r²SCAN+rVV10 with HSE06 band edges run on I4/mcm AgAuF4(110) on P-3m1 HfSe2(0001) finished: valence band step from HfSe₂ to AgAuF₄ = -0.56 eV, conduction band step from HfSe₂ to AgAuF₄ = 0.74 eV
r²SCAN+rVV10 with HSE06 band edges run on Pn-3m SiC2N4(100) on P42/mnm SnO2(110), fit 2 finished: valence band step from SnO₂ to SiC₂N₄ = 1.75 eV, conduction band step from SnO₂ to SiC₂N₄ = 4.46 eV